Crystal	Space group	Case	Method	Magnetic moment per atom [μ_B/atom]
(112̄0) Fe₅Co surface	No. 164	film 5.9 angstroms in thickness	DFT (r2SCAN)	2.6